Computed values

Task: estimate the r²SCAN with spin–orbit coupling result for CaSn3Se4 (Pm).
Answer: valence spin splitting 9 meV and conduction spin splitting 88 meV

Q: What does r²SCAN with spin–orbit coupling give for fergusonite LaNbO4 (C2/c)?
A: The valence spin splitting is 0.00 meV, the valence spin splitting coefficient α is 0.00 eV Å, the conduction spin splitting is 0.00 meV and the conduction spin splitting coefficient α is 0.00 eV Å.

Task: estimate the r²SCAN with spin–orbit coupling result for Ca2YPaO6 (R3).
Answer: valence spin splitting 19 meV, valence spin splitting coefficient α 0.26 eV Å, conduction spin splitting 25 meV and conduction spin splitting coefficient α 0.11 eV Å

Q: What does r²SCAN with spin–orbit coupling give for Rb2SrAs2O6 (C2/m)?
A: The valence spin splitting is 0.00 meV, the valence spin splitting coefficient α is 0.00 eV Å, the conduction spin splitting is 0.00 meV and the conduction spin splitting coefficient α is 0.00 eV Å.

Q: What does r²SCAN with spin–orbit coupling give for C16H30N2O4 (C2)?
A: The valence spin splitting is 1 meV and the conduction spin splitting is 0.00 meV.

Task: estimate the r²SCAN with spin–orbit coupling result for BaYAuSe2S (Cmcm).
Answer: valence spin splitting 0.00 meV, valence spin splitting coefficient α 0.00 eV Å, conduction spin splitting 0.00 meV and conduction spin splitting coefficient α 0.00 eV Å

Q: What does r²SCAN with spin–orbit coupling give for SrY2H8 (Immm)?
A: The valence spin splitting is 0.00 meV, the valence spin splitting coefficient α is 0.00 eV Å, the conduction spin splitting is 0.00 meV and the conduction spin splitting coefficient α is 0.00 eV Å.

Task: estimate the r²SCAN with spin–orbit coupling result for TeSe (Fddd).
Answer: valence spin splitting 0.00 meV, valence spin splitting coefficient α 0.00 eV Å, conduction spin splitting 0.00 meV and conduction spin splitting coefficient α 0.00 eV Å

Q: What does r²SCAN with spin–orbit coupling give for Nb2Pd3S8 (Pbam)?
A: The valence spin splitting is 0.00 meV, the valence spin splitting coefficient α is 0.00 eV Å, the conduction spin splitting is 0.00 meV and the conduction spin splitting coefficient α is 0.00 eV Å.

Task: estimate the r²SCAN with spin–orbit coupling result for Li6B4O9 (P21/c).
Answer: valence spin splitting 0.00 meV, valence spin splitting coefficient α 0.00 eV Å, conduction spin splitting 0.00 meV and conduction spin splitting coefficient α 0.00 eV Å

Q: What does r²SCAN with spin–orbit coupling give for C12H9I2N3Pb (Cc)?
A: The valence spin splitting is 7 meV, the valence spin splitting coefficient α is 0.13 eV Å and the conduction spin splitting is 3 meV.

Task: estimate the r²SCAN with spin–orbit coupling result for ZnHfN2 (P3m1).
Answer: valence spin splitting 0.00 meV and conduction spin splitting 27 meV

Task: estimate the r²SCAN with spin–orbit coupling result for anti-Ruddlesden-Popper Ba4Sb2O (I4/mmm).
Answer: valence spin splitting 0.00 meV, valence spin splitting coefficient α 0.00 eV Å, conduction spin splitting 0.00 meV and conduction spin splitting coefficient α 0.00 eV Å

Task: estimate the r²SCAN with spin–orbit coupling result for Cd5Te4Se (P3m1).
Answer: valence spin splitting 0.00 meV, conduction spin splitting 0.00 meV and conduction spin splitting coefficient α 0.19 eV Å

Q: What does r²SCAN with spin–orbit coupling give for Rb3Br2Cl (Immm)?
A: The valence spin splitting is 0.00 meV, the valence spin splitting coefficient α is 0.00 eV Å, the conduction spin splitting is 0.00 meV and the conduction spin splitting coefficient α is 0.00 eV Å.

Task: estimate the r²SCAN with spin–orbit coupling result for C6H4O2NI (P21).
Answer: valence spin splitting 88 meV, valence spin splitting coefficient α 0.45 eV Å, conduction spin splitting 0.00 meV and conduction spin splitting coefficient α 0.06 eV Å

Q: What does r²SCAN with spin–orbit coupling give for CsKSiOSe2 (P-1)?
A: The valence spin splitting is 0.00 meV, the valence spin splitting coefficient α is 0.00 eV Å, the conduction spin splitting is 0.00 meV and the conduction spin splitting coefficient α is 0.00 eV Å.

Task: estimate the r²SCAN with spin–orbit coupling result for C5H5Br2N (Pca21).
Answer: valence spin splitting 6 meV and conduction spin splitting 0.00 meV

Q: What does r²SCAN with spin–orbit coupling give for Cs2MgCdP2 (P-4m2)?
A: The valence spin splitting is 0.00 meV and the conduction spin splitting is 0.00 meV.

Task: estimate the r²SCAN with spin–orbit coupling result for Sr6Te3Se2S (C2/m).
Answer: valence spin splitting 0.00 meV, valence spin splitting coefficient α 0.00 eV Å, conduction spin splitting 0.00 meV and conduction spin splitting coefficient α 0.00 eV Å

Q: What does r²SCAN with spin–orbit coupling give for Bi3NbO7 (P-1)?
A: The valence spin splitting is 0.00 meV, the valence spin splitting coefficient α is 0.00 eV Å, the conduction spin splitting is 0.00 meV and the conduction spin splitting coefficient α is 0.00 eV Å.

Q: What does r²SCAN with spin–orbit coupling give for NH4CsCl2 (I41/amd)?
A: The valence spin splitting is 0.00 meV, the valence spin splitting coefficient α is 0.00 eV Å, the conduction spin splitting is 0.00 meV and the conduction spin splitting coefficient α is 0.00 eV Å.

Q: What does r²SCAN with spin–orbit coupling give for TlAc2PaS6 (R3)?
A: The valence spin splitting is 19 meV and the conduction spin splitting is 66 meV.

Q: What does r²SCAN with spin–orbit coupling give for Cs3Sb2Br3Cl6 (P-3m1)?
A: The valence spin splitting is 0.00 meV, the valence spin splitting coefficient α is 0.00 eV Å, the conduction spin splitting is 0.00 meV and the conduction spin splitting coefficient α is 0.00 eV Å.

Q: What does r²SCAN with spin–orbit coupling give for NaPdF3 (P21/m)?
A: The valence spin splitting is 0.00 meV, the valence spin splitting coefficient α is 0.00 eV Å, the conduction spin splitting is 0.00 meV and the conduction spin splitting coefficient α is 0.00 eV Å.